First-principles data

| Formula | Symmetry | Case | Functional | Remark | Result |
|---|---|---|---|---|---|
| SnAt2 | - | 2D sheet, bilayer, 0° twist, At atop At | DFT-LDA | - | adhesion energy between the two layers 0.075 J m⁻² |
| Cu3Au-type PtCu3 | - | - | PET-OMat-S (machine-learned potential) | without LO-TO splitting | highest Γ-point phonon frequency 225 cm-1 |
| Mg2C | Fm-3m | - | HSE06 with spin–orbit coupling | - | relaxation-time-normalized electrical conductivity of the undoped crystal at 900 K 0.0045 ×10¹⁸ per Ω m s |
| monoclinic Sr2SnTe2S2 | P2_1/m | holes in the valence band | r2SCAN with spin–orbit coupling | The undoped crystal's own electrons and holes change the coefficient by 10 μV/K or more up to 10¹⁸ per cm³ at 600 K and up to 10¹⁹ at 900 K, and the second set's often at heavier doping and lower temperature too. Those values, of which some even have their sign reversed, hang on the gap, and on giving electrons and holes the same relaxation time. r2SCAN usually makes a gap too narrow. HSE06 gives these bands a gap of 0.87 eV | (S²σ/τ)_max at T = 300 K 3.2 ×10¹⁰ W/(m K² s); (S²σ/τ)_max at T = 600 K 8.4 ×10¹⁰ W/(m K² s); (S²σ/τ)_max at T = 900 K 13 ×10¹⁰ W/(m K² s) |
| triclinic BeB2O4 | P-1 | - | r2SCAN meta-GGA | - | computed E_gap 8.15 eV |
| HfZrO4 (10-2) (P2_1) [ferroelectric hafnia (210)] on BiNbO4 (010) (Pnna) | - | - | r2SCAN+rVV10 with HSE06 band edges | - | barrier height for holes going from the film to the substrate -0.388 eV; barrier height for electrons going from the substrate to the film 1.19 eV |
| triclinic C17H13ClFNO3 | P-1 | - | r2SCAN+rVV10 | - | effective mass of electrons 12.00 m₀ |
| trigonal Ru2CoAg(11-20) | P3m1 | 6.7 Å thick layer | r2SCAN meta-GGA | doubtful | E_vac − E_F 4.36 eV |
| Ir(001) on LiNbO3(11−20) (lithium niobate structure) | - | - | r2SCAN+rVV10 with HSE06 band edges | - | electron barrier height 1.35 eV |
| Mg2Rh5GeB2 | P4/mbm | - | r2SCAN meta-GGA | - | CIE 1976 lightness 75; CIE b* 5; metric chroma C*_ab 5 |
| tetragonal ordered Cd0.2Zn0.8O | I4/mmm | - | HSE06 hybrid DFT | - | cell length a 3.127 Å; unit cell dimension c 21.75 Å; density 7.089 g/cm³; mean nearest-neighbor separation 2.097 Å; shortest bond length from Zn to its first coordination sphere 2.062 Å; longest Zn bond length in the first coordination shell 2.318 Å |
| orthorhombic Sc2SnS4 | Cmcm | - | r2SCAN shifted to the HSE06 gap | - | static refractive index n(0) 2.91; electronic dielectric constant 8.46; n at 589 nm 3.26; static electronic birefringence 0.120; Δn at 589 nm 0.165; optical absorption edge at 1 μm⁻¹ (direct transitions only) 1.91 eV |
| MnZr4(PO4)6 | R-3 | - | r2SCAN with the gap of HSE06, with independent particles | - | Im(ñ) of the film at 248 nm 0.00; thin-film refractive index (n) at λ = 248 nm 1.81 |
| rhombohedral Li2TlScCl6 | R-3 | - | r2SCAN with spin–orbit coupling | - | E_g (r2SCAN+SOC) 3.82 eV |
| YAg2Zn2 | I4/mmm | - | r2SCAN meta-GGA | - | real part ε_1 of the complex permittivity for 633 nm light -13; ε_2 at 633 nm 6.7 |
| orthorhombic CaAg5AlGa | Cmcm | - | DFT (PBEsol) | - | formation energy -0.14 eV per atom |
| rhombohedral KTlO2(21-34) | R-3m | KTlO2 termination above KTlO2, from the bulk band edges | r2SCAN meta-GGA | - | surface EA 3.38 eV |
| monoclinic Ba2LaSbO6 | C2/m | same cell size and shape as Ba2LaBiO6 | r2SCAN meta-GGA | - | lowest q = 0 optical phonon frequency ν_opt (minus sign if imaginary) 33.31 cm-1; average high-frequency dielectric constant 4.009; isotropically averaged refractive index n(λ → ∞) 2.002 |
| monoclinic Na2YMoF8 | P2/m | - | r2SCAN+U | - | VB1–VB2 splitting in the spin channel of the VBM 0.42 eV |
| orthorhombic Zr3WN6 | Cmc2_1 | - | r2SCAN meta-GGA | - | highest phonon frequency ω_max 947 cm-1; ω_LO,max at Γ 946 cm-1; phonon band center 395 cm-1; Θ_D from the first moment of the phonon DOS 758 K; maximum phonon gap width Δω_max 59 cm-1; vibrational zero-point energy 73.5 meV per atom |
| TiNb3 | P4/mmm | Zr substituting for Ti, 1 in 8 | r2SCAN meta-GGA | - | cell length a 4.662 Å; unit cell dimension c 3.291 Å; average bond length at the dopant site (8 nearest neighbors) 2.904 Å; per-atom volume change ΔV/V_0 0.908 % |
| rhombohedral Zr3NbC4 | R-3m | - | PBEsol with the coupling to phonons | - | Sommerfeld coefficient 7.89 mJ/(mol K²) |
| Ni2Pd | I4/mmm | - | r2SCAN with spin–orbit coupling | - | spin contribution to the magnetization 0.60 T |
| monoclinic KLuP2O7 | P2_1/c | - | r2SCAN meta-GGA | - | K-site V_zz -1.35 ×10²¹ V/m²; η of the EFG at K 0.74; K NQCC (absolute value) 1.96 MHz; highest K NQR frequency 1.07 MHz; Lu-site V_zz 9.04 ×10²¹ V/m²; η of the EFG at Lu 0.64 |